Calculated properties

Crystal & Symmetry & System & Functional & Remark & Result \\
\hline
Al2O3 & - & Ar migration by the interstitial mechanism, θ-phase, charge 0 & r²SCAN & this method missed its lab check & migration barrier (along [0 1 0]) 0.36 eV \\
gallium(III) oxide & - & sulfur interstitial migration, β-phase, net charge 0 & RPA+ on HSE06's orbitals & this method missed its lab check & migration barrier (along [0 1 0]) 0.38 eV \\
yttrium oxyfluoride & R-3m & vanadium interstitial migration, rhombohedral, doubly positive, unpaired electrons: 3 & r²SCAN & r2SCAN's barrier changed by +0.32 eV from the smaller supercell to the larger, so it may not be converged in the cell's size; In r2SCAN the search met a form with two or more host atoms on other elements' sites, 3.3 eV under the path's top & migration barrier (in all three dimensions) 3.92 eV \\
disilicon dinitride oxide & Cmc2_1 & chromium interstitial migration, orthorhombic, singly positive, unpaired electrons: 5 & r²SCAN & - & migration barrier (along [0 0 1]) 0.32 eV \\
InGaAs2 & P-4m2 & carbon interstitial migration, ordered zinc-blende, doubly positive & r²SCAN & - & migration barrier (within the (0 0 1) plane) 0.94 eV; upper bound on the migration barrier (in all three dimensions) 1.65 eV \\
aluminum arsenide & - & germanium interstitial migration, zinc-blende, net charge 0 & HSE06 & - & migration barrier (in all three dimensions) 0.67 eV \\
zinc telluride & - & lithium interstitial migration, zinc-blende, singly positive & r²SCAN & this method missed its lab check & migration barrier (in all three dimensions) 0.35 eV \\
magnesia & Fm-3m & arsenic interstitial migration, rock-salt, singly negative & r²SCAN & - & migration barrier (in all three dimensions) 1.04 eV \\
rhombohedral bismuth(III) telluride & R-3m & bismuth vacancy diffusion, ion charge: 3, path: the easiest & HSE06 on a learned potential's paths & - & migration barrier 1.27 eV \\
rocksalt lead(II) selenide & - & lead vacancy diffusion, ion charge: 2, path: the easiest & r²SCAN+rVV10 on a learned potential's paths & - & migration barrier 1.74 eV \\
AlB2-type yttrium diboride & - & boron vacancy diffusion, path: the easiest & r²SCAN on a learned potential's paths & - & migration barrier 2.58 eV \\
gallium(III) phosphide & - & platinum interstitial migration, zinc-blende, net charge 0 & RPA+ on HSE06's orbitals & - & migration barrier (in all three dimensions) 0.74 eV \\
β-molybdenum disilicide & - & silicon vacancy diffusion, path: the easiest & HSE06 on a learned potential's paths & - & migration barrier 0.44 eV \\
beryllia & P6_3mc & v_{Be}-mediated Cd_{Be} diffusion, wurtzite, doubly negative & r²SCAN & - & migration barrier (within the (0 0 1) plane) 2.15 eV; top of the highest hop in which the guest moves 0.36 eV; upper bound on the migration barrier (in all three dimensions) 2.27 eV \\
yttrium trifluoride & - & fluorine vacancy diffusion, orthorhombic, singly positive & RPA+ on r²SCAN's orbitals & not checked against measurements & migration barrier (one hop, over the second shortest distance, 2.56 Å) 0.19 eV \\
barium yttrium oxide & Pnma & oxygen vacancy diffusion, ion charge: -2, path: the easiest & HSE06 on a learned potential's paths & - & migration barrier 0.52 eV \\